Calculated properties

| Crystal | Space group | Case | Theory | Result |
|---|---|---|---|---|
| β-ZnP2 | P21/c | Si on P's site | r2SCAN, against HSE06's band edges | deepest defect energy level (above the VBM or below the CBM, whichever is closer) 0.52 eV; acceptor transition level of the dopant relative to the valence-band maximum 0.93 eV |
| Ga₃PAsSb | Cm | - | GGA-PBEsol | electron effective mass 0.04 m0 |
| Sr2PrCu2GaO7 | Ima2 | - | r2SCAN+U | principal component of the electric field gradient at the strontium site -3.25 ×10²¹ V/m²; EFG asymmetry (Sr) 0.76; unsigned quadrupole coupling constant (QCC) of Sr 24.0 MHz; highest zero-field quadrupole resonance frequency of the Sr nuclei 3.80 MHz; principal component of the electric field gradient at the copper site -11.7 ×10²¹ V/m²; EFG asymmetry (Cu) 0.04 |
| Sr₂Nb₂O₇ | C2/m | p-type transport | HSE06 with spin–orbit coupling | Seebeck coefficient (1e+18 cm⁻³ doping, 300 K) 614 μV/K; Seebeck coefficient (1e+19 cm⁻³ doping, 300 K) 417 μV/K; Seebeck coefficient (1e+20 cm⁻³ doping, 300 K) 229 μV/K; Seebeck coefficient (1e+21 cm⁻³ doping, 300 K) 99 μV/K |